## TiTaNb5N7 (space group I4mm)
PET-OMat-S (machine-learned potential) results
unit-cell volume: 303.2 Å³
number of formula units Z: 2

## chalcopyrite CdSnAs2
PBE+D3 results
unit cell volume: 451.8 Å³
number of formula units Z: 4
volume per atom: 28.24 Å³

## As4 Cs1 H3 O12 (space group P1, #1)
DFT-r2SCAN results
cell volume (20 atoms): 268.8 Å³
volume per atom: 13.44 Å³

## K3Ag2Cl6 (space group I4/mmm)
r2SCAN+rVV10 results
volume of the unit cell (22 atoms): 608.7 Å³
volume per atom: 27.67 Å³

## alpha-Sn
DFT-HSE06 results
unit cell volume (8 atoms): 281.1 Å³

## Al1 Ga1 O4 Zn1 (space group Imma, #74)
MACE-MPA-0+D3(BJ) (machine-learned potential) results
conventional cell volume (28 atoms): 282.8 Å³

## Au1 Rb3 S1 Se1 (space group R3c, #161)
DFT (LDA) results
unit-cell volume (hexagonal axes, Z = 6): 1239 Å³

## Fe2PtCo (space group Pmmm)
DFT-PBEsol results
unit cell volume: 48.64 Å³
number of formula units Z: 1

## InGaS2 (space group P-6m2)
PBE+D3(BJ) results
unit-cell volume: 189.2 Å³
number of atoms in the cell: 8

## Ag1 Na1 Nb6 O16 (space group C2, #5)
DFT-PBEsol results
volume of the unit cell: 589.0 Å³
number of atoms in the cell: 48
volume per atom: 12.27 Å³

## Mg2RuZn3 (space group R-3m)
DFT-r2SCAN results
unit cell volume (hexagonal axes, 18 atoms): 283.1 Å³

## Fe2 Pd1 Pt1 (space group P4/mmm, #123)
DFT-PBE results
cell volume V (Z = 1): 56.16 Å³
volume per atom: 14.04 Å³

## Fe1 Mn5 (space group Cmmm, #65)
DFT-r2SCAN results
remark: doubtful: the run may have ended in a false, metastable or unconverged electronic or spin state
cell volume: 155.7 Å³
number of formula units Z: 2

## K2NaOsO6 (space group Fmm2)
DFT-r2SCAN results
unit cell volume: 580.8 Å³
number of formula units Z: 4

## Al7 Bi1 Ga24 N32 (space group P1, #1)
r2SCANh results
cell volume (64 atoms): 723.2 Å³

## Bi1 Ca1 I1 O2 (space group I4mm, #107)
DFT-HSE06 results
cell volume: 215.8 Å³
number of formula units Z: 2
volume per atom: 21.58 Å³

## YInS3 (space group P21/m)
DFT-r2SCAN results
volume of the unit cell: 278.3 Å³
number of atoms in the cell: 10

## C4 Hf1 Mo1 Si2 (space group P3m1, #156)
DFT-r2SCAN results
conventional cell volume (Z = 1): 98.69 Å³

## Eu1 Mg2 (space group P63/mmc, #194)
DFT-PBEsol results
unit cell volume: 334.9 Å³
number of atoms in the cell: 12

## H1 Li2 P1 S4 (space group P1, #1)
DFT-r2SCAN results
conventional cell volume: 150.7 Å³
number of formula units Z: 1
volume per atom: 18.84 Å³

## Mg1 O6 Os1 Sr2 (space group I4/m, #87)
DFT-r2SCAN results
cell volume (Z = 2): 244.2 Å³

## Ga1 Ge2 Ni2 (space group P3m1, #156)
DFT-r2SCAN results
cell volume V: 70.05 Å³
number of formula units Z: 1

## Ni4 Sb4 Zr3 (space group I-42m, #121)
DFT-r2SCAN results
cell volume: 442.4 Å³
number of atoms in the cell: 22

## Ag8 Lu1 Rb1 Sb4 (space group C2/m, #12)
PET-OMAD-S (machine-learned potential) results
cell volume V: 614.8 Å³
number of atoms in the cell: 28